potassium platinum protactinium sulfide (KPtPaS3) [Cmcm] | r²SCAN | cell volume (24 atoms): 566.9 Å³
PdCo3Ni3AgIn4 [Pm] | r²SCAN (remark: doubtful) | volume of the conventional unit cell (Z = 1): 201.5 Å³ | volume per atom: 16.79 Å³
zinc indium fluoride (ZnInF4) [P1] | r²SCAN | conventional cell volume (Z = 2): 149.3 Å³
Ba2OI2 [Cmmm] | MACE-MPA-0+D3(BJ) (machine-learned potential) | conventional cell volume: 345.0 Å³ | number of atoms in the cell: 10
indium gallium oxide (In3GaO6) [R-3] | HSE | conventional cell volume (hexagonal axes): 729.0 Å³ | number of formula units Z: 6
CaAlSi [P-6m2] | r²SCAN | volume of the conventional unit cell (Z = 3): 200.4 Å³
HfPdCuIn intermetallic [F-43m] | HSE | volume of the conventional unit cell (Z = 4): 269.7 Å³ | volume per atom: 16.86 Å³
Al7P2AsSb4 [R3m] | PET-OMat-S (machine-learned potential) | unit cell volume (hexagonal axes, Z = 3): 1109 Å³